Simulation summary

non-crystalline Ge17Sb33S50; r²SCAN+rVV10 (remark: a learned potential made the glass); phonon entropy at room temperature 4.39 k_B per atom; ZPE 33.0 meV/atom
intermetallic La3Rh4Sn4 (Immm); r2SCAN meta-GGA; hull distance 44 meV/atom; cohesive energy of the solid 5.07 eV atom⁻¹; total density of states (TDOS) at E_F 0.42 per eV per atom; γ_band 10.9 mJ/(mol K²); density 8.79 g/cm^3; formation energy per atom including spin-orbit coupling -0.834 eV atom⁻¹